Calculated properties

Task: estimate the r²SCAN result for CoPt4Ni (P4/mmm, no. 123).
Answer: magnetic moment 4.58 μB per formula unit

Q: What does HSE06 give for InGeS3 (P-31m, no. 162)?
A: The total magnetic moment is 0.00 μB per formula unit.

Q: What does r²SCAN give for Li2Mg2S3 (Imm2)?
A: The total magnetic moment per formula unit is 0.00 μB.

Q: What does LDA give for Na2NiBr5 (I4mm, no. 107) (remark: another spin order may be lower)?
A: The total spin moment is 0.99 μB per formula unit.

Task: estimate the vdW-DF3-opt2 result for Nb2S (P4/nmm).
Answer: net moment 0.00 μB/formula unit

Task: estimate the PW91 result for CrFeSeTe (P3m1, no. 156) (remark: another spin order may be lower).
Answer: M_tot per f.u. 4.00 μB

Task: estimate the AM05+U result for YGdAl4 (F-43m).
Answer: net magnetic moment 7.57 μB/formula unit

Task: estimate the r²SCAN+D4 result for Sb2Se2S (Pnma, no. 62).
Answer: magnetic moment 0.00 μB/formula unit

Q: What does r²SCAN+rVV10 give for CdF2 (P-3m1)?
A: The M_tot per f.u. is 0.00 μB.

Task: estimate the r²SCAN result for Fe2RhB2 (Cmmm, no. 65).
Answer: total magnetic moment 5.63 μB per formula unit

Q: What does HSE06+D3 give for In3AsSe2S (Amm2, no. 38)?
A: The total magnetic moment is 0.00 μB/formula unit.

Q: What does PBEsol give for Cs2RhCl5 (P4/mmm, no. 123)?
A: The total magnetic moment is 0.15 μB/formula unit.